Computed values

At the r2SCAN+U level, the calcium manganese chromium oxide Ca2MnCrO6 (P-1) shows a nearest neighbours (Cr–O) of 1.88 Å, a nearest neighbours (Mn–O) of 1.88 Å and a nearest neighbours (Ca–O) of 2.32 Å.
According to HSE06 + SOC, Cu2HgSnSe2S2 (Fmm2) has a undoped conductivity over relaxation time (c, 300 K) of 3.8e-05 ×10¹⁸ per Ω m s, a undoped conductivity over relaxation time (c, 600 K) of 0.022 ×10¹⁸ per Ω m s and a undoped conductivity over relaxation time (c, 900 K) of 0.23 ×10¹⁸ per Ω m s.
At the HSE06 level, a two-dimensional (2D) nanosheet of calcium thallium bromide CaTlBr3 (P21/m) (1 layer) shows a surface electron affinity of 2.3 eV.
According to r2SCAN+U, the calcium chromium ruthenium oxide Ca2CrRuO6 (P21/c) has a quadrupole coupling size (Cr) of 1.76 MHz, a highest NQR line (Cr) of 0.959 MHz, a field gradient Vzz (Ru) of -1.04 ×10²¹ V/m², a field gradient's asymmetry (Ru) of 0.34, a quadrupole coupling size (Ru) of 11.5 MHz and a highest NQR line (Ru) of 3.38 MHz.
At the r2SCAN level, AgMgPO4 (P-1) shows a distance to the next valence band of 0.15 eV.
According to r2SCAN, a neutral O vacancy (V(O)) in silver tantalum oxide AgTaO3 (R-3) (O-rich) has a formation energy of 4.6 eV.
According to r2SCAN+rVV10, C10H8Cl3NOS (P-1) has an electron density of states mass of 3.9 m_e, an effective density of conduction states at 300 K of 1.9e+20 per cm³, a distance to the next conduction band of 0.12 eV, a hole mass of 18 m_e, a hole density of states mass of 14 m_e and an effective density of valence states at 300 K of 1.3e+21 per cm³.
According to r2SCAN+rVV10, AgAu2PS4 (I222) has a mean electron effective mass of 0.57 m_e.
According to r2SCAN, the silver palladium tin fluoride AgPdSn2F11 (C2/m) has a largest spin moment within a sphere of 1.45 μB.
At the r2SCAN level, Ba2Ni4Ga3Ge (P-4m2) shows a mean Bader charge (Ba) of 1.24 e, a mean Bader charge (Ni) of -0.50 e, a mean Bader charge (Ga) of -0.09 e and a mean Bader charge (Ge) of -0.22 e.
According to HSE06, the barium strontium silver antimonide BaSrAgSb (F-43m) has a density of 5.541 g/cm³, a mean distance to the nearest neighbour of 3.537 Å, a lattice constant a of 8.168 Å and a mean distance from the Sb site to its 8 nearest neighbours of 3.537 Å.
According to r2SCAN, Cs2Pt(CN)4Cl2 (C2/c) has a formation energy of -0.4 eV/atom.
According to r2SCAN, the strontium rhodium palladium antimonide SrRhPdSb2 (P4/nmm) has a mean Bader charge (Sr) of 1.42 e, a mean Bader charge (Rh) of -0.85 e, a mean Bader charge (Pd) of -0.57 e and a mean Bader charge (Sb) of 0.00 e.
At the PBEsol+DMFT at 600 K, paramagnetic level, Li3MnNb4O12 (P1) shows an instantaneous local moment by DMFT of 4.821 μB, a lasting local moment by DMFT of 4.80 μB and a paramagnet's gap by DMFT of 0.0 eV.
At the r2SCAN level, the Ba-Ir-Zn compound BaIrZn3 (Imma) shows a density of 7.76 g/cm³, a cohesive energy of 3.12 eV/atom and a states at Fermi level of 0.369 per eV per atom.
According to HSE06, rutile NiF2 (P42/mnm) has an electronic permittivity of 2.45, a refractive index of 1.57, a birefringence of 0.033, a reflectance below the gap of 0.049 and an electronic polarisability of 2.60 Å³ per formula unit. As measured, it has a refractive index of 1.56.
At the r2SCAN+rVV10 level, the titanium niobium telluride TiNb3Te6 (P6322) shows a magnetisation of 0.050 T and a spin polarisation at Fermi level of 77 %.
At the r2SCAN with HSE06 band edges level, the Cu self-interstitial (Cu(i)) in wittichenite BiCu3S3 shows an emission width at 300 K (hole capture at charge 0) of 0.29 eV.
According to HSE06+D3(BJ), RbTaSBr4 (C2) has a calculated widest gap near the Fermi level of 2.980 eV and a calculated gap between filled and empty levels of 2.980 eV.
At the r2SCAN level, the magnesium ruthenium germanide MgRuGe (P4/nmm) shows a permittivity at 633 nm (ε1) of -0.23 and a permittivity at 633 nm (ε2) of 23.
According to HSE06, χ-WCo3 (+2.4% biaxial strain in the (0001) plane) (remark: doubtful) has an energy relative to the unstrained cell of 15.93 meV/atom and a mean in-plane stress, positive in tension of 3.300 GPa.
According to PET-MAD-S 1.6 (machine-learned potential), the gold cobalt selenide AuCoSe2 (P63/mmc) (on the lattice of AuCoS2) (remark: without LO-TO splitting) has a highest zone-center phonon frequency of 392 cm-1.
At the r2SCAN level, the barium gallium tin oxide Ba3Ga2SnO8 (P-3m1) shows a mean Bader basin volume (Ba) of 23.4 Å³, a mean Bader basin volume (Ga) of 8.7 Å³, a mean Bader basin volume (Sn) of 9.6 Å³ and a mean Bader basin volume (O) of 14.9 Å³.
At the DD-RSH-CAM level, the S self-interstitial (S(i)) in rubidium mercury sulfide Rb2Hg3S4 (Ibam) shows a transition level above valence band (+2/0) of 1.39 eV, a transition level below conduction band (+2/0) of 2.00 eV, a transition level above valence band (0/-2) of 3.00 eV and a transition level below conduction band (0/-2) of 0.39 eV.